Computed values

formula; symmetry; system; theory; remark; result
Ni₃Ir₈; C2/m, monoclinic; -; DFT-r2SCAN; -; "DOS at the Fermi level (SOC included) 1.02 per eV per atom; cohesive energy with SOC 5.89 eV per atom"
Ba₆TeSe₅; C2/m, monoclinic; 600 K; r2SCAN+rVV10; -; "κ_L,a 2.3 W m⁻¹ K⁻¹; κ_L along b 2.2 W m⁻¹ K⁻¹; κ_L along c 2.4 W m⁻¹ K⁻¹"
Sn₃(AsO₄)F₃; R3, rhombohedral; -; DFT-r2SCAN; -; "m_h* (ab plane) 4.4 mₑ; m*_h,∥c 3.8 mₑ"
F4̄3m InSb(110)/R3m BaTiO₃(112̄0) stack; -; -; r2SCAN+rVV10 with HSE06 band edges; -; "valence band offset of InSb with respect to BaTiO₃ 3.13 eV; conduction band offset of InSb with respect to BaTiO₃ -0.451 eV"
Sr3CaV4O12; P2/m; -; r2SCAN+U; -; "effective mass of holes in a direction inclined at 19° to [101] 2.9 mₑ; effective mass of holes in a direction inclined at 18° to [101̄] 7.3 mₑ; m*_h,b 8.0 mₑ"
Pt₃Ni₄; Immm, orthorhombic; AFM stacking of FM (110) layers; DFT-PBEsol; -; net spin moment 0.00 μB/atom
Nb₅V; Cmmm, orthorhombic; -; DFT-r2SCAN; -; "plasma frequency 5.68 eV; Fermi velocity v_F (rms) 4.33 ×10⁵ m/s; interconnect figure of merit ρλ 7.04 ×10⁻¹⁶ Ω m²; plasma frequency along the direction where it is lowest 4.91 eV; maximum plasma frequency 6.61 eV; ρλ along the most favorable axis 5.14 ×10⁻¹⁶ Ω m²"
Tl2SnZn2Te4; C2/m; -; r2SCAN+SOC; -; orientationally averaged effective hole mass (harmonic average) 0.361 mₑ
Mo₃Ni₂₀B₆; Fm3̄m, cubic; -; DFT-PBEsol; -; net spin moment 0.00 μB/atom
V₂RhPd; P4/mmm, tetragonal; -; DFT-r2SCAN; -; bulk modulus 195 GPa
V₆AuSi; Pm3̄, cubic; -; DFT-r2SCAN; -; "slope of ln(magnetic moment) vs. ln(volume) 1.36; bulk modulus 204 GPa"
NiWO₄ (nickel tungstate); P2/c, monoclinic; -; vdW-DF-cx; in its own antiferromagnetic order; net spin moment 0.00 μB/atom
Ga₄BP₅; I4̄m2, tetragonal; -; MGGAC; -; electron band mass 0.43 mₑ
PdCuAgAu; P4mm; -; DFT-r2SCAN; -; DOS at the Fermi level 0.27 per eV per atom
La₂Pd₆Si; R3̄m, rhombohedral; -; DFT-r2SCAN; -; "optical dielectric constant (real part, 633 nm) 5.0; Im(ε) at 633 nm 16"
BiNiIrO₆; P4₂nm, tetragonal; -; r2SCAN+U; -; "energy above the ground-state hull 9 meV/atom; crystal density 8.80 g/cm3; formation energy with SOC -1.017 eV per atom"